First-principles data

## Zn₃GaAl₄ (R3m, No. 160)
r2SCAN results
volume of the conventional unit cell (hexagonal axes, Z = 3): 372.7 Å³
volume per atom: 15.53 Å³

## face-centered cubic Au
LDA results
volume of the conventional unit cell: 66.67 Å³
number of atoms in the cell: 4

## ordered Al₀.₆In₀.₄N (Immm, No. 71)
r2SCAN results
volume of the conventional unit cell: 203.3 Å³
number of atoms in the cell: 20

## Ti₂ZnN (P6₃/mmc, No. 194)
AM05 results
volume of the conventional unit cell (Z = 2): 101.6 Å³